Calculated properties

At the r2SCAN meta-GGA level, Fe3CoGa (R-3m) shows a unit cell volume (hexagonal axes, Z = 6) of 354.6 Å³.